Computed values

rSCAN gives ZrAuIn (P63/mmc) (remark: doubtful: it includes the strain energy of another functional's geometry) a total-energy difference E − E_F-43m of 100.0 meV atom⁻¹.